First-principles data

Within HSE06, titanium vanadium tungsten nitride (TiVW2N4) (Amm2) is found to have a cell volume V of 151.1 Å³ and a number of formula units Z of 2.
Within PBEsol, magnesium manganese germanide (MgMnGe) (P4/nmm) is found to have a volume of the conventional unit cell of 94.45 Å³ and a number of atoms in the cell of 6.
Within r²SCAN+rVV10, Y4C2PI (R-3m) is found to have a unit cell volume (hexagonal axes, 24 atoms) of 510.5 Å³.
Within r2SCAN, Pb (Fm-3m) is found to have a unit cell volume (4 atoms) of 123.8 Å³.
CsLuS2O8 (C2/m) was studied in MACE-MPA-0+D3(BJ) (machine-learned potential), where its unit-cell volume (24 atoms) equals 434.4 Å³ and its volume per atom equals 18.10 Å³.
cesium aluminum tungsten oxide (CsAlW2O8) (P-3m1) was studied in r2SCAN, where its unit-cell volume equals 219.6 Å³, its number of formula units Z equals 1 and its volume per atom equals 18.30 Å³.
Within MACE-MPA-0 (machine-learned potential), cadmium tin oxide (CdSnO3) (P21/m) is found to have a volume of the unit cell (10 atoms) of 156.3 Å³ and a volume per atom of 15.63 Å³.
Within r2SCAN, tantalum aluminum carbide (Ta2AlC) (R-3m) is found to have a unit cell volume (hexagonal axes, 72 atoms) of 1043 Å³ and a volume per atom of 14.49 Å³.